Simulation summary

formula  space group  functional  result
Ra2SrPuO6  P2_1/c  r2SCAN+U  radium electric field gradient (Vzz) -13.7 ×10²¹ V/m²; quadrupole asymmetry parameter for radium 0.16; strontium electric field gradient (Vzz) 1.27 ×10²¹ V/m²; quadrupole asymmetry parameter for strontium 0.68; magnitude of the Sr quadrupole coupling constant 9.37 MHz; highest Sr NQR frequency 1.50 MHz
Sc4Co2Ni  R-3m  r²SCAN  cobalt electric field gradient (Vzz) -0.36 ×10²¹ V/m²; quadrupole asymmetry parameter for cobalt 0.09; magnitude of the Co quadrupole coupling constant 3.67 MHz; highest Co NQR frequency 0.785 MHz; nickel electric field gradient (Vzz) -0.99 ×10²¹ V/m²; quadrupole asymmetry parameter for nickel 0.33